Simulation summary

Calculations on the (001) surface of Ta10Nb (space group C2/m) (21.3 Å film) with HSE yield a work function φ of 3.71 eV.

With r2SCAN shifted to the HSE06 gap, we obtain for sodium tetratungstate (space group C2/m) a refractive index in the long-wavelength limit of 2.13, a high-frequency dielectric constant of 4.55, an index of refraction at 589 nm of 2.23, a static electronic birefringence of 0.184, an optical anisotropy Δn (589 nm) of 0.251 and an Abbe value of 15.

Calculations on Co2MnSe4 (space group C2/m) with optB88-vdW yield an average DOS within approximately ±0.2 eV of the Fermi level of 0.559 states/eV per atom, a spin polarization P close to the Fermi level of -21.94 % and a maximum spin magnetic moment on a single atom of 3.798 μB.

Calculations on ZrAg2CaO4 (space group P2/c) with r²SCAN yield an atomic volume of 15.5 Å³ per atom.

Calculations on Mg3Pt2Cd2 (space group R-3m) (on the lattice of Mg3Pt2In2) with PET-OMat-S (machine-learned potential) yield a bulk modulus of 78 GPa.

With HSE06 + SOC, we obtain for electron transport in Pd3Cs2Se4 (space group Fmmm) a highest power factor normalised by the relaxation time at room temperature of 22 ×10¹⁰ W/(m K² s), a highest power factor normalised by the relaxation time at 600 K of 40 ×10¹⁰ W/(m K² s) and a highest power factor normalised by the relaxation time at 900 K of 46 ×10¹⁰ W/(m K² s).

Calculations on C15 Pt2Pu with HSE yield a spin polarization P close to the Fermi level of 54.74 % and a maximum spin magnetic moment on a single atom of 5.098 μB.

With r²SCAN, we obtain for Al3Pd12Cr (space group P4/mmm) an electric field gradient (EFG) Vzz at chromium nuclei of 0.92 ×10²¹ V/m², an electric field gradient asymmetry η at the chromium nucleus of 0.00, an unsigned quadrupole coupling constant (QCC) of Cr of 3.33 MHz and a highest zero-field quadrupole resonance frequency of the Cr nuclei of 1.66 MHz.

Calculations on Hg2SiTe4 (space group I-4) (temperature: 600, bands: hse06, carriers: electrons, doping: 19) with strained cells' levels (r2SCAN, without spin-orbit coupling) yield a deformation potential Ξ of the conduction band of 3.6 eV.

With HSE, we obtain for the complex formed by a Sr atom occupying a Zr lattice site and a F atom occupying an O lattice site in monoclinic zirconium dioxide (space group P2_1/c) a metastable trap level Et − Ev (0/−) of 0.91 eV and a metastable trap depth Ec − Et (0/−) of 4.30 eV.

With r²SCAN, we obtain for CmSiO4 (space group I4_1/amd) a real relative permittivity (n² − k²) at 633 nm of 0.93 and an imaginary permittivity ε″ at 633 nm of 1.9.

With r²SCAN, we obtain for CuSc3 (space group Pnma) an interband ε2 at 0.5 eV of 39, an interband ε2 at 0.75 eV of 36, an interband ε2 at 1 eV of 30, an interband ε2 at 1.25 eV of 29, an interband ε2 at 1.5 eV of 26 and an interband ε2 at 2 eV of 19.

Calculations on SnPd2Ca (space group R-3m) with r²SCAN yield an electric field gradient (EFG) Vzz at calcium nuclei of -2.99 ×10²¹ V/m², an electric field gradient asymmetry η at the calcium nucleus of 0.00, an unsigned quadrupole coupling constant (QCC) of Ca of 2.95 MHz, a highest zero-field quadrupole resonance frequency of the Ca nuclei of 0.631 MHz, an electric field gradient (EFG) Vzz at palladium nuclei of 8.80 ×10²¹ V/m² and an electric field gradient asymmetry η at the palladium nucleus of 0.00.

With r²SCAN, we obtain for Ag3Mg13 (space group P-6m2) a (ρλ)_max (worst transport axis) of 14.1 ×10⁻¹⁶ Ω m².

With PET-OMat-S (machine-learned potential), we obtain for VRhCoIr (space group Pmmm) (-1.6% biaxial strain in the (001) plane) an energy relative to the unstrained structure of 9.234 meV/atom and a half-trace of the in-plane stress tensor (compression negative) of -7.405 GPa.

Calculations on SnPdTm (space group P-62m) with r²SCAN (remark: 4f moments left out) yield a magnetic moment per atom of 0.00 μ_B/atom.

Calculations on CrK2Cl3F (space group Immm) with HSE yield a size of the largest magnetic moment inside any chromium atomic sphere of 3.12 μB.

Calculations on Pd3SrBa7 (space group Cm) with r2SCAN+rVV10 yield a ΔHf of -0.34 eV atom⁻¹.

With r²SCAN, we obtain for Na2SnSiO7C (space group P2_1/m) a minimum C–O interatomic distance of 1.24 Å, a minimum Si–O interatomic distance of 1.62 Å, a minimum Sn–O interatomic distance of 2.02 Å and a minimum Na–O interatomic distance of 2.25 Å.

Calculations on lanthanum iron borate (space group R32) with r2SCAN+U and HSE06 yield a k²_max (thickness-shear mode) of 15.8 %, a highest e31,f under substrate clamping of 1.97 C/m² and a highest piezoelectric harvester figure of merit of 29.6 GPa.

Calculations on SrRuO3 (space group R-3c) with HSE yield a computed E_gap of 0.00 eV. Measurements on SrRuO3 (phase not stated) find a band gap of 0 eV (metallic, no gap).

Calculations on ZnAg2Ba2 (space group C2/m) with r²SCAN yield a spectral reflectance R(λ) at 450 nm of 58 %, a spectral reflectance R(λ) at 550 nm of 64 %, a spectral reflectance R(λ) at 633 nm of 66 % and a spectral reflectance R(λ) at 650 nm of 66 %.

Calculations on SnAg2SrSe2S2 (space group C2) with r2SCAN + SOC (remark: The undoped crystal's own electrons and holes change the coefficient by 10 μV/K or more up to 10¹⁸ per cm³ at 600 K and up to 10¹⁹ at 900 K, and the second set's often at heavier doping and lower temperature too. Those values hang on the gap, and on giving electrons and holes the same relaxation time. r2SCAN usually makes a gap too narrow. HSE06 gives these bands a gap of 0.83 eV) yield a largest principal value of the undoped σ/τ tensor at room temperature of 0.0010 ×10¹⁸ per Ω m s, a largest principal value of the undoped σ/τ tensor at 600 K of 0.099 ×10¹⁸ per Ω m s, a largest principal value of the undoped σ/τ tensor at 900 K of 0.57 ×10¹⁸ per Ω m s, an intrinsic conductivity per relaxation time σ/τ at room temperature along the second most conductive axis of 0.00082 ×10¹⁸ per Ω m s, an intrinsic conductivity per relaxation time σ/τ at 600 K along the second most conductive axis of 0.078 ×10¹⁸ per Ω m s and an intrinsic conductivity per relaxation time σ/τ at 900 K along the second most conductive axis of 0.45 ×10¹⁸ per Ω m s.

With r2SCAN+rVV10, we obtain for Cs4VPo4 (space group P42/nmc) an electric field gradient (EFG) Vzz at cesium nuclei of 3.27 ×10²¹ V/m², an electric field gradient asymmetry η at the cesium nucleus of 0.02, an unsigned quadrupole coupling constant (QCC) of Cs of 0.272 MHz, a highest zero-field quadrupole resonance frequency of the Cs nuclei of 0.058 MHz, an electric field gradient (EFG) Vzz at vanadium nuclei of -5.30 ×10²¹ V/m² and an electric field gradient asymmetry η at the vanadium nucleus of 0.01.

Calculations on Al2ZnAg9 (space group P4/mmm) with r²SCAN yield a spectral reflectance R(λ) at 450 nm of 61 %, a spectral reflectance R(λ) at 550 nm of 79 %, a spectral reflectance R(λ) at 633 nm of 77 % and a spectral reflectance R(λ) at 650 nm of 77 %.

With r2SCAN+U+rVV10, we obtain for MnAgTl2Br6 (space group C2/m) a N_6s(EF) of Tl in states/(eV·Tl atom) of 0.003, a N_6p(EF) of Tl in states/(eV·Tl atom) of 0.003, a N_4d(EF) of Ag in states/(eV·Ag atom) of 0.22, a N_3d(EF) of Mn in states/(eV·Mn atom) of 0.16 and a N_4p(EF) of Br in states/(eV·Br atom) of 0.15.

With r2SCAN+U, we obtain for TaFeNi2O6 (space group R3) (at 600 K) a percentage ratio of third-order to harmonic forces under classical thermal sampling of 22, a percentage of the inverse lifetime of heat-carrying phonons due to four-phonon collisions of 8 and a percent of lattice heat conduction due to interband phonon tunneling of 13.

With r²SCAN, we obtain for InIr2Mg2 (space group Immm) an interband ε2 at 0.5 eV of 24, an interband ε2 at 0.75 eV of 18, an interband ε2 at 1 eV of 19, an interband ε2 at 1.25 eV of 25, an interband ε2 at 1.5 eV of 27 and an interband ε2 at 2 eV of 20.

Calculations on RhIrW2 (space group I4/mmm) with r²SCAN yield a computed E_gap of 0.00 eV.

Calculations on KSrBiCl6 (space group P-31c) with r2SCAN+rVV10 shifted to the HSE06 gap yield a refractive index in the long-wavelength limit of 1.78, a high-frequency dielectric constant of 3.15, an index of refraction at 589 nm of 1.82, a static electronic birefringence of 0.030, an optical anisotropy Δn (589 nm) of 0.032 and an Abbe value of 25.

With r2SCAN+rVV10, we obtain for SmCa3Sb3 (space group Cc) (remark: 4f levels left out) a ΔE_hull of 0.0 meV/atom, a crystal density of 5.05 g/cc and a formation energy per atom including spin-orbit coupling of -1.300 eV atom⁻¹.

Calculations on valence-band holes in Ga3In2As3S3 (space group Pmm2) with r2SCAN + SOC yield an absolute Seebeck coefficient S(T = 600 K) at doping level N = 1e+18 cm⁻³ of 661 μV K⁻¹, an absolute Seebeck coefficient S(T = 600 K) at doping level N = 1e+19 cm⁻³ of 463 μV K⁻¹, an absolute Seebeck coefficient S(T = 600 K) at doping level N = 1e+20 cm⁻³ of 269 μV K⁻¹ and an absolute Seebeck coefficient S(T = 600 K) at doping level N = 1e+21 cm⁻³ of 88 μV K⁻¹.